Computed values

Cs4OBr2 (I4/mmm) | r²SCAN+rVV10 | Br quadrupolar coupling constant C_Q (absolute value): 21.5 MHz | highest nuclear quadrupole resonance frequency of bromine: 10.8 MHz
CaYRh4 (F-43m, No. 216) | r2SCAN | real part of the dielectric constant at a wavelength of 633 nm: -17 | imaginary permittivity ε″ at 633 nm: 20
ZnScAlS4 (Imma, No. 74), at 300 K | r2SCAN | lattice contribution to the thermal conductivity along a within one grain of size 100 nm: 4.0 W m⁻¹ K⁻¹ | κ_L along b in a single 100 nm grain: 3.9 W m⁻¹ K⁻¹ | intragrain lattice thermal conductivity along c for a grain size of 100 nm: 3.6 W m⁻¹ K⁻¹
Sc2AgSe (Cmcm, No. 63) | r2SCAN | C11: 123 GPa | C12: 41.7 GPa | C13: 83.6 GPa | C22: 168 GPa | C23: 54.7 GPa | C33: 127 GPa
BiInF6 (R-3, No. 148), electrons in the conduction band | r²SCAN+SOC | Seebeck coefficient at 900 K and a carrier concentration of 1e+18 cm⁻³: -764 μV K⁻¹ | Seebeck coefficient at 900 K and a carrier concentration of 1e+19 cm⁻³: -565 μV K⁻¹ | Seebeck coefficient at 900 K and a carrier concentration of 1e+20 cm⁻³: -368 μV K⁻¹ | Seebeck coefficient at 900 K and a carrier concentration of 1e+21 cm⁻³: -173 μV K⁻¹
Ta4W5 (P-3m1, No. 164) | r2SCAN | N_5d(E_F) of Ta in states/(eV·Ta atom): 0.45 | N_5d(E_F) of W in states/(eV·W atom): 0.51
cinnabar-type HgSe (P3_221, No. 154), H in an interstitial position, in the growth that favours it most | r²SCAN+rVV10 with HSE06 band edges (remark: further charges may be stable) | charge-state +1 formation energy (E_F at the VB maximum): 0.45 eV | charge-state -1 formation energy (E_F at the VB maximum): 3.15 eV
Fe2RhO6 (P4_2/mnm, No. 136) | HSE06 | computed bandgap energy: 0.0 eV
Ta4FeRu3 (I4/mmm, No. 139) | r2SCAN | μ_0M_s: 0.22 T | spin polarisation P(E_F): 42 %
BiScO3 (R3c, No. 161) | r2SCAN | G-modulus: 42 GPa | E: 109 GPa
K2AgAu2 (Immm, No. 71) | r²SCAN+rVV10 | volumetric mass density: 7.22 g/cc | signed distance to the hull of all other phases (positive above): 5 meV atom⁻¹ | cohesive energy (E_coh): 2.74 eV atom⁻¹ | DOS(E_F): 0.23 per eV per atom
PdPtIn2 (P4/mmm, No. 123) | r2SCAN | In quadrupolar coupling constant C_Q (absolute value): 39.8 MHz | highest nuclear quadrupole resonance frequency of indium: 6.32 MHz